DFT results

tetragonal Ga2TeS2 in I4_1md
functional: derived from AMSET without the carriers' screening of phonons (r2SCAN's bands fitted to HSE06's, with spin-orbit coupling), and from the phonons' Boltzmann equation (r2SCAN+rVV10)
peak n-type ZT at 600 K with the lattice thermal conductivity scaled from 300 K: 0.421